First-principles data

a-Si56C31O6H7 (2.171 g/cc) was studied in r2SCAN+rVV10 (remark: a learned potential made the glass), where its vibrational entropy S_vib at room temperature equals 1.59 k_B per atom and its zero-point energy (ZPE) equals 96.9 meV per atom.
a-Ge9Se91 was studied in r2SCAN+rVV10 (remark: a learned potential made the glass), where its vibrational entropy S_vib at room temperature equals 5.26 k_B per atom and its zero-point energy (ZPE) equals 25.3 meV per atom.
Within r2SCAN+rVV10, amorphous Si18Ge13Se47Te22 (remark: a learned potential made the glass) is found to have a vibrational entropy S_vib at room temperature of 4.73 k_B per atom and a zero-point energy (ZPE) of 31.8 meV per atom.
Within r2SCAN+rVV10, amorphous 65La2O3·35Al2O3 (remark: a learned potential made the glass) is found to have a vibrational entropy S_vib at room temperature of 2.71 k_B per atom and a zero-point energy (ZPE) of 63.1 meV per atom.
amorphous Si53N30H17 at 2.178 g/cm³ was studied in r2SCAN+rVV10 (remark: a learned potential made the glass), where its vibrational entropy S_vib at room temperature equals 1.56 k_B per atom and its zero-point energy (ZPE) equals 114 meV per atom.
W80Cu15P5 metallic glass was studied in r²SCAN (remark: a learned potential made the glass), where its vibrational entropy S_vib at room temperature equals 4.43 k_B per atom and its zero-point energy (ZPE) equals 27.9 meV per atom.
amorphous 71.8SiO2·17.6Al2O3·10.6GeO2 was studied in r2SCAN+rVV10 (remark: a learned potential made the glass), where its vibrational entropy S_vib at room temperature equals 1.74 k_B per atom and its zero-point energy (ZPE) equals 98.5 meV per atom.
Within r2SCAN+rVV10, amorphous 39.9Al2O3·60.1SrO (remark: a learned potential made the glass) is found to have a vibrational entropy S_vib at room temperature of 2.35 k_B per atom and a zero-point energy (ZPE) of 74.1 meV per atom.